Q: What does PBEsol give for Sr2ZrSnO6 [P4mm]?
A: The volume of the conventional unit cell is 137.8 Å³, the number of atoms in the cell is 10 and the volume per atom is 13.78 Å³.

Q: What does r²SCAN+rVV10 give for RbPS3 [#160]?
A: The volume of the unit cell (hexagonal axes) is 429.1 Å³, the number of formula units Z is 3 and the volume per atom is 28.61 Å³.

Q: What does PBEsol give for Ag2ZnSnTe4 [#42]?
A: The volume of the unit cell is 998.7 Å³ and the number of formula units Z is 4.

Q: What does rev-vdW-DF2 give for YSeCl [Pmmn]?
A: The cell volume V (Z = 2) is 170.6 Å³.

Q: What does optB88-vdW give for Y3SeS2 [#164]?
A: The cell volume V (6 atoms) is 132.1 Å³.

Task: estimate the r²SCAN+rVV10 result for CaMg8Cu4 [#139].
Answer: unit-cell volume (Z = 2) 481.5 Å³

Q: What does r²SCAN give for FePS [Fdd2]?
A: The volume of the conventional unit cell is 636.0 Å³ and the number of atoms in the cell is 48.

Q: What does r²SCAN give for HfFe2Ge [#225]?
A: The unit cell volume (16 atoms) is 208.9 Å³ and the volume per atom is 13.05 Å³.

Task: estimate the rev-vdW-DF2 result for 2H-tungsten(IV) telluride [#194].
Answer: unit cell volume 154.0 Å³, number of atoms in the cell 6 and volume per atom 25.67 Å³

Task: estimate the PBEsol result for Mg4Pd7Bi [#129].
Answer: volume of the unit cell 401.0 Å³, number of formula units Z 2 and volume per atom 16.71 Å³

Task: estimate the GFN1-xTB (tight binding) result for GaAl5P6 [P31m].
Answer: volume of the conventional unit cell 259.2 Å³, number of atoms in the cell 12 and volume per atom 21.60 Å³

Task: estimate the OFR2 result for Pt5PdGe2Si [#38].
Answer: unit cell volume (18 atoms) 268.7 Å³

Task: estimate the PBEsol result for Mg4GeTeSe4 [#87].
Answer: unit cell volume 432.9 Å³ and number of atoms in the cell 20

Task: estimate the r²SCAN result for Zr2GeO2 [#59].
Answer: unit-cell volume 290.0 Å³, number of atoms in the cell 20 and volume per atom 14.50 Å³

Task: estimate the r²SCAN result for Ag2CuSbS4 [#82].
Answer: cell volume 358.9 Å³ and number of formula units Z 2

Q: What does PBEsol give for MgPbSn4S6 [#10]?
A: The conventional cell volume is 278.0 Å³ and the number of atoms in the cell is 12.